Sr3AuZr4(AsO4)8 (space group P1) was studied in GGA-PBEsol, where its theoretical density equals 4.46 g/cc and its E_compound − E_competing phases equals 84 meV atom⁻¹.
Within HSE, Na2Al2TeS3 (space group Fmm2, #42) is found to have a theoretical band-gap energy of 3.62 eV.
Be on B's site in Ag2GaBS4 (space group I-4) (in the growth that favours it most) was studied in r2SCAN with HSE06 band edges, where its E_f(q = +1, EF = E_VBM) equals 1.52 eV, its E_f(q = 0, EF = E_VBM) equals 1.09 eV and its E_f(q = -1, EF = E_VBM) equals 1.23 eV.
Ca7Tl2AlO2 (space group Cmmm) was studied in r²SCAN, where its width of the hyperbolic energy window equals 0.21 eV, its chroma equals 10, its CIELAB lightness equals 71, its CIE a* equals 8, its b* value equals -6 and its smallest eigenvalue of the plasma frequency tensor equals 1.58 eV.